Compound; Symmetry; Functional; Real part of the relative permittivity at 633 nm; Absorptive part ε2 of the complex permittivity for 633 nm light
CaGa5; I4/mmm; r2SCAN; 0.05; 29
LaIr₄In₂Ge₄ (lanthanum iridium indium germanide); #121; r2SCAN; 18; 10